DFT results

- orthorhombic Pt2Sb (No. 62): r²SCAN total magnetic moment 0.00 μB per formula unit
- trigonal Mo3Li2F20 (No. 147): r2SCAN+U+rVV10 net moment 0.00 μB/formula unit
- L10 FeNi: RPBE total magnetic moment 3.24 μB/formula unit
- ScTc4Ge2 (P42/mnm): r²SCAN total spin moment 0.00 μB/formula unit
- Hg2MnF4 (Pbam): PBE+U total spin moment 0.00 μB per formula unit
- hexagonal zinc monoiodide (ZnI) (No. 194): HSE06+D3 magnetic moment per formula unit 0.00 μB
- CoTe3 (Pnnm): r²SCAN net magnetic moment 0.00 μB per formula unit
- tetragonal Ir4CeLaP4 (No. 99): r²SCAN total magnetic moment per formula unit 0.00 Bohr magnetons